Computed values

At the r2SCAN + SOC level, Pd4 Ru1 [I4/m] shows a m_orb(Pd) for M ∥ c of 0.015 Bohr magnetons.